formula & space group & functional & remark & energy of mixing from Ba2CuO3 and Ba2CoO3 in the Immm structure [meV/atom] \\
\hline
CuCoBa$_{4}$O$_{6}$ & C2/m & PET-OMat-S (machine-learned potential) & doubtful: the cell and its end members may not have kept one structure & -20.17 \\